At the rev-vdW-DF2 level, rhombohedral WCl₆ (R3̄) (at 8 gigapascals) shows a minimum optical phonon frequency ω_min at the Γ point (imaginary modes negative) of 121.9 cm-1. According to r2SCAN, monoclinic HoCrO₄Br (C2/m) (remark: 4f levels left out) has an energy above hull (E_hull) of 7 meV per atom and a mass per unit volume of 5.26 g/cm3. According to r2SCAN, hexagonal Mg₃RhIn₃Ge₂ (P6̄2m) has a principal component of the electric field gradient at the magnesium site of -1.05 ×10²¹ V/m², an electric field gradient asymmetry η at the magnesium nucleus of 0.32, an absolute value of eQV_zz/h at the magnesium nucleus of 5.05 MHz, a frequency of the uppermost Mg NQR line of 1.49 MHz, a principal component of the electric field gradient at the rhodium site of 6.49 ×10²¹ V/m² and an electric field gradient asymmetry η at the rhodium nucleus of 0.00. According to r2SCAN, tetragonal Zr₄TaFe₅ (P4/mmm) has a size of the spin moment per iron atom with spin-orbit interaction included of 1.46 μB. At the r²SCAN+rVV10 level, Sc3In3ZrSe8 (R-3m) shows a R at λ = 450 nm of 41 %, a R at λ = 550 nm of 39 %, a R at λ = 633 nm of 36 % and a R at λ = 650 nm of 36 %. At the HSE06 level, hexagonal NaBeP (P6₃/mmc) shows a calculated energy gap of 2.20 eV. At the PET-MAD-S 1.6 (machine-learned potential) level, cubic LaAu₅ (F4̄3m) shows a vL (polycrystal) of 2.977 km/s, a speed of sound (shear waves, polycrystal) of 1.063 km/s and a Debye temperature from elastic wave velocities of 131.3 K. At the r²SCAN + spin-orbit coupling level, electrons in MgCrO4 (C2/m) (remark: The electrons are so heavy that they may hop rather than move in bands, which the calculation assumes) shows a thermoelectric power at 600 K and a carrier density of 1e+18 cm⁻³ of -797 μV K⁻¹, a thermoelectric power at 600 K and a carrier density of 1e+19 cm⁻³ of -599 μV K⁻¹, a thermoelectric power at 600 K and a carrier density of 1e+20 cm⁻³ of -400 μV K⁻¹ and a thermoelectric power at 600 K and a carrier density of 1e+21 cm⁻³ of -202 μV K⁻¹.